{"compound": "Cu2Al6O5(BO3)4", "space_group": "Cm, no. 8", "system": "600 K", "method": "r²SCAN", "frequency at 50% cumulative lattice thermal conductivity [cm^-1]": 93, "frequency at 90% cumulative lattice thermal conductivity [cm^-1]": 538}
{"compound": "Ba2SrBi2", "space_group": "Cmc21, no. 36", "system": "300 K", "method": "r2SCAN+rVV10", "frequency at 50% cumulative lattice thermal conductivity [cm^-1]": 20, "frequency at 90% cumulative lattice thermal conductivity [cm^-1]": 54}
{"compound": "Ca2CuF6", "space_group": "Cmce, no. 64", "system": "300 K", "method": "r²SCAN", "frequency at 50% cumulative lattice thermal conductivity [cm^-1]": 62, "frequency at 90% cumulative lattice thermal conductivity [cm^-1]": 230}
{"compound": "Ba3AlS4Br", "space_group": "Pnma, no. 62", "system": "300 K", "method": "r2SCAN+rVV10", "frequency at 50% cumulative lattice thermal conductivity [cm^-1]": 33, "frequency at 90% cumulative lattice thermal conductivity [cm^-1]": 88}
{"compound": "Bi2MnF12", "space_group": "P1, no. 1", "system": "300 K", "method": "r2SCAN+U", "frequency at 50% cumulative lattice thermal conductivity [cm^-1]": 31, "frequency at 90% cumulative lattice thermal conductivity [cm^-1]": 197}
{"compound": "CaCuP4O12", "space_group": "C2/c, no. 15", "system": "300 K", "method": "r²SCAN", "frequency at 50% cumulative lattice thermal conductivity [cm^-1]": 47, "frequency at 90% cumulative lattice thermal conductivity [cm^-1]": 210}
{"compound": "Ba4GaSbO8", "space_group": "Cmmm", "system": "at 300 K", "method": "r²SCAN", "frequency at 50% cumulative lattice thermal conductivity [cm^-1]": 53, "frequency at 90% cumulative lattice thermal conductivity [cm^-1]": 255}
{"compound": "K2PrBr5", "space_group": "Pnma, no. 62", "system": "300 K", "method": "r2SCAN+rVV10", "frequency at 50% cumulative lattice thermal conductivity [cm^-1]": 24, "frequency at 90% cumulative lattice thermal conductivity [cm^-1]": 85}
{"compound": "BiRhSe", "space_group": "P213, no. 198", "system": "300 K", "method": "r²SCAN", "frequency at 50% cumulative lattice thermal conductivity [cm^-1]": 49, "frequency at 90% cumulative lattice thermal conductivity [cm^-1]": 93}
{"compound": "Zn3P2S8", "space_group": "P-4n2, no. 118", "system": "600 K", "method": "r²SCAN", "frequency at 50% cumulative lattice thermal conductivity [cm^-1]": 39, "frequency at 90% cumulative lattice thermal conductivity [cm^-1]": 69}
{"compound": "Ho2NiB4O10", "space_group": "P21/c, no. 14", "system": "300 K", "method": "r2SCAN+U", "frequency at 50% cumulative lattice thermal conductivity [cm^-1]": 64, "frequency at 90% cumulative lattice thermal conductivity [cm^-1]": 224}
{"compound": "MgSnTeO6", "space_group": "P321, no. 150", "system": "300 K", "method": "r²SCAN", "frequency at 50% cumulative lattice thermal conductivity [cm^-1]": 60, "frequency at 90% cumulative lattice thermal conductivity [cm^-1]": 124}
{"compound": "ZrAsO4", "space_group": "Cm, no. 8", "system": "300 K", "method": "r²SCAN", "frequency at 50% cumulative lattice thermal conductivity [cm^-1]": 59, "frequency at 90% cumulative lattice thermal conductivity [cm^-1]": 163}
{"compound": "CuB2S4O16", "space_group": "P-1", "system": "at 300 K", "method": "r²SCAN", "frequency at 50% cumulative lattice thermal conductivity [cm^-1]": 58}
{"compound": "K3B6O10Cl", "space_group": "R3m, no. 160", "system": "300 K", "method": "r²SCAN", "frequency at 50% cumulative lattice thermal conductivity [cm^-1]": 67, "frequency at 90% cumulative lattice thermal conductivity [cm^-1]": 548}
{"compound": "hexagonal Gd2O2S", "system": "600 K", "method": "r²SCAN", "frequency at 50% cumulative lattice thermal conductivity [cm^-1]": 67, "frequency at 90% cumulative lattice thermal conductivity [cm^-1]": 145}
{"compound": "CuGe2P3", "space_group": "Cc, no. 9", "system": "300 K", "method": "r²SCAN", "frequency at 50% cumulative lattice thermal conductivity [cm^-1]": 64, "frequency at 90% cumulative lattice thermal conductivity [cm^-1]": 105}
{"compound": "SmCrS3", "space_group": "Pnma, no. 62", "system": "300 K", "method": "r²SCAN", "frequency at 50% cumulative lattice thermal conductivity [cm^-1]": 59, "frequency at 90% cumulative lattice thermal conductivity [cm^-1]": 191}
{"compound": "BaMg5Sb4", "space_group": "P-3m1", "system": "at 300 K", "method": "r2SCAN+rVV10", "frequency at 50% cumulative lattice thermal conductivity [cm^-1]": 52, "frequency at 90% cumulative lattice thermal conductivity [cm^-1]": 102}
{"compound": "β-GaO(OH)", "space_group": "Pmn21, no. 31", "system": "600 K", "method": "r²SCAN", "frequency at 50% cumulative lattice thermal conductivity [cm^-1]": 104, "frequency at 90% cumulative lattice thermal conductivity [cm^-1]": 321}
{"compound": "CuSn2As3", "space_group": "Cc, no. 9", "system": "300 K", "method": "r2SCAN+rVV10", "frequency at 50% cumulative lattice thermal conductivity [cm^-1]": 36, "frequency at 90% cumulative lattice thermal conductivity [cm^-1]": 80}
{"compound": "NaGe3P3", "space_group": "Pmc21, no. 26", "system": "600 K", "method": "r²SCAN", "frequency at 50% cumulative lattice thermal conductivity [cm^-1]": 59, "frequency at 90% cumulative lattice thermal conductivity [cm^-1]": 133}
{"compound": "SrMg2As2", "space_group": "P-3m1", "system": "at 300 K", "method": "r2SCAN+rVV10", "frequency at 50% cumulative lattice thermal conductivity [cm^-1]": 75, "frequency at 90% cumulative lattice thermal conductivity [cm^-1]": 123}
{"compound": "Sr2CaO3", "space_group": "Fddd, no. 70", "system": "600 K", "method": "r²SCAN", "frequency at 50% cumulative lattice thermal conductivity [cm^-1]": 51, "frequency at 90% cumulative lattice thermal conductivity [cm^-1]": 121}